When Rh2CuZn3 [Cmmm, no. 65] is calculated with r2SCAN meta-GGA, the lowest zone-center optical phonon frequency (negative if imaginary) is 80.71 cm-1.